Computed values

Crystal & Symmetry & Functional & Remark & Magnetic moment per formula unit [μB] \\
\hline
CrB-type NbB & Cmcm & r²SCAN & - & 0.00 \\
MnCo & Pm-3m & r²SCAN & - & 4.06 \\
MnSiN2 & P41212 & r²SCAN & - & 0.00 \\
ScNi4Bi & F-43m & r²SCAN & - & 1.01 \\
LiGeTe2 & P2/m & r2SCAN+rVV10 & - & 0.00 \\
KBiRu2O6 & Imm2 & r²SCAN & another spin order may be lower & 4.0 \\
A15 Nb3Al & - & r²SCAN & - & 0.00 \\
half-Heusler ScPtSb & - & r²SCAN & - & 0.00 \\